Ga2AlN2As in P3m1, Zn_Al center (3-fold site), 1 in 6
functional: HSE06
density of states within about 0.4 eV of the Fermi energy: 0.061 states/eV per atom

AlGa3P2N2 in I4/mmm
functional: LDA (VWN)
density of states within about 0.4 eV of the Fermi energy: 0.344 states/eV per atom

BaYCo4P4 in P4/mmm
functional: PBEsol
density of states within about 0.4 eV of the Fermi energy: 0.735 states/eV per atom

La2Al2Se in C2/m
functional: HSE06
density of states within about 0.4 eV of the Fermi energy: 0.313 states/eV per atom